r2SCAN+U run on Ba2O6PuTi (space group Fm-3m) finished: total magnetic moment per formula unit = 4.0 μB